At the r²SCAN+D3(BJ) level, hexagonal SiGeO4 (#186) shows a unit cell volume of 223.7 Å³ and a number of atoms in the cell of 12.
At the r²SCAN+rVV10 level, PbPdBr6 (C2/c) shows a unit cell volume (Z = 4) of 934.7 Å³.
At the r2SCAN level, orthorhombic AuLiNa2S2 (#72) shows a unit cell volume of 500.2 Å³ and a number of atoms in the cell of 24.
According to r2SCAN, orthorhombic Ag3Au2 (#43) has a unit cell volume of 705.1 Å³ and a number of atoms in the cell of 40.
According to PBE, orthorhombic AuV4Na3 (#59) has a unit cell volume (Z = 2) of 391.5 Å³.
At the r2SCAN level, monoclinic ScInO2 (#12) shows a unit cell volume (8 atoms) of 122.0 Å³ and a volume per atom of 15.25 Å³.
At the mBEEF level, cubic Ag2C (#225) shows a unit cell volume (Z = 4) of 176.8 Å³ and a volume per atom of 14.73 Å³.
According to r2SCAN, rhombohedral WYN3 (#161) has a unit cell volume (hexagonal axes) of 366.9 Å³ and a number of atoms in the cell of 30.